Computed values

Hf2MoO6 in P-1, #2 by Boltzmann equation in r2SCAN+U => κ_C/(κ_P + κ_C) at T = 300 K (r2SCAN+U phonon BTE) 1.69 %, mean relative phonon linewidth at 300 K (BTE, r2SCAN+U) 1.27 %
CrVO4 in C2/m, #12 by Boltzmann equation in r2SCAN+U => κ_C/(κ_P + κ_C) at T = 300 K (r2SCAN+U phonon BTE) 3.37 %, mean phonon Γ/ω (r2SCAN+U, 300 K) 1.6 %
MgCoSiO4 in Pnma by Boltzmann equation in r2SCAN+U => κ_C/(κ_P + κ_C) at T = 300 K (r2SCAN+U phonon BTE) 7.00 %, mean relative phonon linewidth at 300 K (BTE, r2SCAN+U) 1.60 %